Computed values

- ScPt$_{2}$In (No. 123): r²SCAN resistivity times mean free path along worst axis 88.5 ×10⁻¹⁶ Ω m²
- La8AgAl2 (Immm): r²SCAN resistivity times mean free path along worst axis 25.5 ×10⁻¹⁶ Ω m²
- La$_{4}$InN (No. 63): r²SCAN resistivity times mean free path along worst axis 50.1 ×10⁻¹⁶ Ω m²
- Sr2RhGa (R3m): r2SCAN+rVV10 resistivity times mean free path along worst axis 24.4 ×10⁻¹⁶ Ω m²
- SrAu2Si2 (P4/nmm): r²SCAN resistivity times mean free path along worst axis 20.7 ×10⁻¹⁶ Ω m²
- La$_{2}$PtCu$_{5}$ (No. 63): r²SCAN resistivity times mean free path along worst axis 35.4 ×10⁻¹⁶ Ω m²
- Y$_{2}$Pt$_{3}$ZnSn$_{4}$ (No. 115): r²SCAN resistivity times mean free path along worst axis 23.0 ×10⁻¹⁶ Ω m²
- La$_{3}$MnCo$_{8}$ (No. 160): r²SCAN resistivity times mean free path along worst axis 62.6 ×10⁻¹⁶ Ω m²
- YNi$_{4}$Si (No. 65): r²SCAN resistivity times mean free path along worst axis 15.1 ×10⁻¹⁶ Ω m²
- Sr$_{2}$Cu$_{2}$In (No. 15): r²SCAN resistivity times mean free path along worst axis 24.7 ×10⁻¹⁶ Ω m²
- Hf5Rh2In4 (Pbam): r²SCAN resistivity times mean free path along worst axis 204 ×10⁻¹⁶ Ω m²
- Ni3Pd2Pt6 (P-1): r²SCAN resistivity times mean free path along worst axis 14.0 ×10⁻¹⁶ Ω m², spin polarisation of current 30 %